Computed values

PBEsol gives hcp Sn a volume of the unit cell (2 atoms) of 52.51 Å³ and a volume per atom of 26.26 Å³.